Calculated properties

AgWTaTi [P4mm, #99]
functional: DFT-r2SCAN
ρ0λ within the basal plane: 10.09 10⁻¹⁶ Ω m²
product of resistivity and electron mean free path along the c direction: 8.406 10⁻¹⁶ Ω m²

CaSc2AlO [P4/mmm]
functional: DFT-PBEsol
ρ0λ within the basal plane: 17.78 10⁻¹⁶ Ω m²
product of resistivity and electron mean free path along the c direction: 29.54 10⁻¹⁶ Ω m²
isotropic Poisson ratio (VRH): 0.209
longitudinal acoustic velocity (polycrystalline average): 7.337 km s⁻¹
vt (polycrystal): 4.448 km s⁻¹
ΘD (elastic): 559.8 K

body-centered tetragonal Ga
functional: DFT-PBEsol
ρ0λ within the basal plane: 5.613 10⁻¹⁶ Ω m²
product of resistivity and electron mean free path along the c direction: 5.110 10⁻¹⁶ Ω m²

Rh3Ge2 [P-3m1, #164]
functional: DFT-PBEsol
ρ0λ within the basal plane: 14.59 10⁻¹⁶ Ω m²
product of resistivity and electron mean free path along the c direction: 14.42 10⁻¹⁶ Ω m²
isotropic Poisson ratio (VRH): 0.337
longitudinal acoustic velocity (polycrystalline average): 5.423 km s⁻¹
vt (polycrystal): 2.690 km s⁻¹
ΘD (elastic): 366.2 K

NbRuCu [I4mm]
functional: DFT-r2SCAN
ρ0λ within the basal plane: 23.95 10⁻¹⁶ Ω m²
product of resistivity and electron mean free path along the c direction: 20.94 10⁻¹⁶ Ω m²